MACE-MPA-0 (machine-learned potential) gives Nb$_{8}$CuNi$_{3}$ (C2/m) a unit cell volume (Z = 2) of 380.4 Å³.
r2SCAN+rVV10 gives cupric pyrophosphate (C2/c) a unit cell volume of 1008 Å³ and a number of formula units Z of 8.
r2SCAN0 gives 1T-vanadium dichloride a unit cell volume of 69.00 Å³ and a number of atoms in the cell of 3.
GGA-PBEsol predicts that sodium cyanamide (C2/m) has a unit cell volume of 128.5 Å³, a number of atoms in the cell of 10 and a volume per atom of 12.85 Å³.
SCAN+rVV10 gives YLuNb$_{2}$O$_{8}$ (C2) a unit cell volume (Z = 2) of 286.3 Å³.
GGA-PBEsol predicts that GeSi$_{5}$N$_{8}$ (Pm) has a unit cell volume of 150.8 Å³ and a number of atoms in the cell of 14.
GGA-PBE gives B2 ScAg (Pm-3m) a unit cell volume of 40.62 Å³, a number of formula units Z of 1 and a volume per atom of 20.31 Å³.
r2SCAN+rVV10 gives Sc$_{2}$TiSnO$_{6}$ (R-3) a unit cell volume (hexagonal axes, Z = 6) of 817.2 Å³.
MACE-MPA-0+D3(BJ) (machine-learned potential) predicts that Zn4TeSe3 (R3m) has a unit cell volume (hexagonal axes) of 580.0 Å³ and a number of formula units Z of 3.
SevenNet-l3i5 (machine-learned potential) predicts that PdSi$_{3}$P$_{4}$ (I-42m) has a unit cell volume (16 atoms) of 299.3 Å³.
GGA-PBEsol gives CrIrGa (P3m1) (remark: doubtful) a unit cell volume (Z = 2) of 79.87 Å³.
r²SCAN gives PbSn2HgTe4 (Cmmm) a unit cell volume (16 atoms) of 509.3 Å³.
r²SCAN predicts that Ba$_{8}$Ir$_{4}$Cu$_{3}$Au (R3m) has a unit cell volume (hexagonal axes) of 1740 Å³ and a number of atoms in the cell of 48.
r²SCAN predicts that BaHg$_{3}$Pb$_{3}$ (R3m) has a unit cell volume (hexagonal axes, 21 atoms) of 657.7 Å³ and a volume per atom of 31.32 Å³.
LDA predicts that cubic barium difluoride has a unit cell volume of 221.9 Å³ and a number of atoms in the cell of 12.
r2SCAN+rVV10 predicts that CsRbMgFeH6 (P3m1) has a unit cell volume of 153.1 Å³, a number of atoms in the cell of 10 and a volume per atom of 15.31 Å³.